Simulation summary

Calculations on AlGeSe3 (space group R-3) with r2SCAN+rVV10 yield a volume of 23.1 Å³ per atom.